Computed values

1. monoclinic HfAs₂O₇ in P2₁/c, no. 14, native As interstitial (Asᵢ), growth conditions giving the lowest defect formation energy: r2SCAN with HSE06 band edges (remark: further charges may be stable) E_form at the VBM (q = -3) 18.02 eV
2. monoclinic LaSb₃Te₆ in P2₁/m, no. 11, Mg substitutional on La (Mg_La), growth conditions giving the lowest defect formation energy: r2SCAN+rVV10 with HSE06 band edges E_form at the VBM (q = +1) 1.17 eV, E_form at the VBM (q = 0) 0.94 eV, E_form at the VBM (q = -1) 0.94 eV
3. zinc-blende AlN, Si substitutional on N (Si_N), growth conditions giving the lowest defect formation energy: r2SCAN with HSE06 band edges (remark: further charges may be stable) E_form at the VBM (q = +3) 0.77 eV, E_form at the VBM (q = +2) 1.91 eV, E_form at the VBM (q = +1) 3.54 eV, E_form at the VBM (q = 0) 5.94 eV, E_form at the VBM (q = -1) 9.20 eV
4. A-type Dy₂O₃, missing O atom (v_O), Wyckoff 1a (0, 0, 0), at the chemical potential limit that most favors the defect: r2SCAN with HSE06 band edges (remark: further charges may be stable) E_form at the VBM (q = +2) -8.06 eV, E_form at the VBM (q = +1) -3.50 eV, E_form at the VBM (q = 0) 0.28 eV
5. ErMoO4F in P21/c, Mo on Er's site, in the growth that favours it most: r2SCAN with HSE06 band edges (remark: further charges may be stable) E_form at the VBM (q = -3) 17.57 eV
6. monoclinic Ba₂Sr₃As₄ in P2₁/c, no. 14, missing Sr atom (v_Sr), Wyckoff 2a (0, 0, 0), at the chemical potential limit that most favors the defect: r2SCAN+rVV10 with HSE06 band edges (remark: further charges may be stable) E_form at the VBM (q = -2) 2.10 eV
7. rhombohedral CdSnF₆ in R-3, no. 148, missing F atom (v_F), growth conditions giving the lowest defect formation energy: r2SCAN with HSE06 band edges E_form at the VBM (q = +1) -3.23 eV, E_form at the VBM (q = 0) 1.71 eV, E_form at the VBM (q = -1) 6.41 eV
8. orthorhombic SrZrF₆ in Cmme, no. 67, O substitutional on F (O_F), 8m site (0, 0.08, 0.15), most favorable growth conditions for the defect: r2SCAN with HSE06 band edges E_form at the VBM (q = +3) -2.47 eV, E_form at the VBM (q = +2) -1.47 eV, E_form at the VBM (q = +1) 0.07 eV, E_form at the VBM (q = 0) 2.02 eV, E_form at the VBM (q = -1) 5.55 eV
9. orthorhombic ZnTa₂O₆ in Pbcn, no. 60, F substitutional on O (F_O), Wyckoff 8d, x = 0.22, y = 0.46, z = 0.57, optimal growth conditions for forming this defect: r2SCAN with HSE06 band edges E_form at the VBM (q = +1) -3.35 eV, E_form at the VBM (q = 0) 1.28 eV
10. monoclinic Mg₂HfO₄ in C2/m, no. 12, native Mg interstitial (Mgᵢ), growth conditions giving the lowest defect formation energy: r2SCAN with HSE06 band edges E_form at the VBM (q = +2) -7.29 eV, E_form at the VBM (q = +1) -2.70 eV, E_form at the VBM (q = 0) 2.72 eV
11. NaPO3 in P-1, N on O's site, site 2i at 0.13 0.91 0.24, in the growth that favours it most: r2SCAN with HSE06 band edges (remark: further charges may be stable) E_form at the VBM (q = 0) 2.06 eV, E_form at the VBM (q = -1) 4.65 eV
12. orthorhombic Li₂CdSiS₄ in Pmn2₁, no. 31, N substitutional on S (N_S), Wyckoff 2a (0, 0.69, 0.34), at the chemical potential limit that most favors the defect: r2SCAN with HSE06 band edges (remark: further charges may be stable) E_form at the VBM (q = +2) 2.08 eV, E_form at the VBM (q = +1) 2.61 eV, E_form at the VBM (q = 0) 3.03 eV, E_form at the VBM (q = -1) 4.30 eV
13. orthorhombic Y₂Mo₃O₁₂ in Pba2, no. 32, native Y interstitial (Yᵢ), growth conditions giving the lowest defect formation energy: r2SCAN with HSE06 band edges (remark: further charges may be stable) E_form at the VBM (q = +3) -7.30 eV, E_form at the VBM (q = +2) -4.96 eV
14. antifluorite Na₂Se, missing Na atom (v_Na), growth conditions giving the lowest defect formation energy: r2SCAN+rVV10 with HSE06 band edges (remark: further charges may be stable) E_form at the VBM (q = 0) 1.03 eV, E_form at the VBM (q = -1) 2.17 eV
15. BaZn3V2O8(OH)2 in R-3m, V vacancy, in the growth that favours it most: r2SCAN with HSE06 band edges (remark: By its imaginary polar vibration the perfect crystal would distort at 0 K, and these numbers are for the undistorted form) E_form at the VBM (q = +2) 1.76 eV, E_form at the VBM (q = +1) 3.62 eV, E_form at the VBM (q = 0) 6.16 eV, E_form at the VBM (q = -2) 10.35 eV, E_form at the VBM (q = -4) 17.14 eV
16. rhombohedral PbSnTe₂ in R3m, no. 160, H interstitial defect (Hᵢ), growth conditions giving the lowest defect formation energy: r2SCAN+rVV10 with HSE06 band edges (remark: further charges may be stable) E_form at the VBM (q = +1) 1.67 eV, E_form at the VBM (q = -1) 1.22 eV
17. C8H7KO2S in P21/c, F on O's site, site 4e at 0.1 0.06 0.66, in equilibrium with the phases into which the crystal would decompose: r2SCAN+rVV10 with HSE06 band edges (remark: further charges may be stable) E_form at the VBM (q = +1) 0.60 eV, E_form at the VBM (q = 0) 2.04 eV
18. cubic Sc₄C₃ in I-43d, no. 220, native C interstitial (Cᵢ), growth conditions giving the lowest defect formation energy: r2SCAN with HSE06 band edges (remark: further charges may be stable) E_form at the VBM (q = +3) 2.71 eV, E_form at the VBM (q = 0) 1.74 eV, E_form at the VBM (q = -1) 1.74 eV, E_form at the VBM (q = -2) 1.89 eV
19. CaAl2O4 in P21/c, Li on Ca's site, site 4e at 0.47 0.24 0.15, in the growth that favours it most: r2SCAN with HSE06 band edges E_form at the VBM (q = +1) 2.88 eV, E_form at the VBM (q = 0) 2.87 eV, E_form at the VBM (q = -1) 4.14 eV
20. Na2BeSiO4 in P21/c, Be vacancy, in the growth that favours it most: r2SCAN with HSE06 band edges E_form at the VBM (q = +2) 3.30 eV, E_form at the VBM (q = -1) 5.12 eV, E_form at the VBM (q = -2) 8.48 eV
21. trigonal CaZn₂Sb₂ in P-3m1, no. 164, Ca antisite on the Zn site (Ca_Zn), growth conditions giving the lowest defect formation energy: r2SCAN+rVV10 with HSE06 band edges E_form at the VBM (q = 0) 1.08 eV
22. monoclinic Cu(C₄H₄N₂)(SCN) in P2₁, no. 4, missing C atom (v_C), 2a position, fractional coordinates 0.11, 0.85, 0.55, equilibrated with the crystal's decomposition phases: r2SCAN+rVV10 with HSE06 band edges (remark: Its formation energy is below zero at every Fermi level, so either the crystal takes up this defect in bulk, or a competing phase that would limit it isn't listed) E_form at the VBM (q = 0) -0.84 eV, E_form at the VBM (q = -2) 4.74 eV
23. tetragonal AgIn₃P₂Se₂ in P-4m2, no. 115, In antisite on the Ag site (In_Ag), growth conditions giving the lowest defect formation energy: r2SCAN+rVV10 with HSE06 band edges (remark: further charges may be stable) E_form at the VBM (q = +2) -0.89 eV, E_form at the VBM (q = +1) 0.01 eV, E_form at the VBM (q = 0) 0.94 eV
24. AgCuGeSe3 in Cc, Cu vacancy, in the growth that favours it most: r2SCAN with HSE06 band edges E_form at the VBM (q = 0) 0.46 eV, E_form at the VBM (q = -1) 0.62 eV
25. post-titanite CaGe₂O₅, Li substitutional on Ca (Li_Ca), growth conditions giving the lowest defect formation energy: r2SCAN with HSE06 band edges (remark: further charges may be stable) E_form at the VBM (q = +1) 2.67 eV, E_form at the VBM (q = 0) 2.02 eV, E_form at the VBM (q = -1) 3.66 eV
26. ScPSe3S in P-1, N on S's site, in the growth that favours it most: r2SCAN+rVV10 with HSE06 band edges (remark: further charges may be stable) E_form at the VBM (q = +1) 1.79 eV, E_form at the VBM (q = -1) 2.67 eV
27. Ruddlesden-Popper Sr2TiO4 in I4/mmm, interstitial Ti, in the growth that favours it most: r2SCAN with HSE06 band edges (remark: further charges may be stable) E_form at the VBM (q = +4) -10.79 eV, E_form at the VBM (q = +3) -7.33 eV
28. monoclinic Ta₂PdS₆ in C2/m, no. 12, Mn substitutional on Ta (Mn_Ta), growth conditions giving the lowest defect formation energy: r2SCAN+rVV10 with HSE06 band edges (remark: further charges may be stable) E_form at the VBM (q = 0) 1.32 eV
29. Mg2TiO4 in P4122, Al on Ti's site, in the growth that favours it most: r2SCAN with HSE06 band edges E_form at the VBM (q = +1) 0.96 eV, E_form at the VBM (q = 0) 1.92 eV, E_form at the VBM (q = -1) 3.12 eV
30. triclinic RbZn₂(HPO₄)(PO₄) in P-1, no. 2, vanadium substitutional on Zn, most favourable growth environment for this defect, position 2i, (x, y, z) = (0.31, 0.39, 0.89): r2SCAN with HSE06 band edges E_form at the VBM (q = +3) -3.47 eV, E_form at the VBM (q = +2) -3.44 eV, E_form at the VBM (q = +1) -1.88 eV, E_form at the VBM (q = 0) 2.10 eV, E_form at the VBM (q = -1) 8.10 eV
31. BiZn2VO6 in P-1, Pb on Bi's site, in the growth that favours it most: r2SCAN with HSE06 band edges E_form at the VBM (q = 0) 1.44 eV, E_form at the VBM (q = -1) 2.84 eV
32. tetragonal Y₄Si₂O₇S₃ in I4₁/amd, no. 141, S antisite on the Si site (S_Si), growth conditions giving the lowest defect formation energy: r2SCAN with HSE06 band edges (remark: further charges may be stable) E_form at the VBM (q = +2) 1.80 eV, E_form at the VBM (q = +1) 3.46 eV, E_form at the VBM (q = 0) 3.88 eV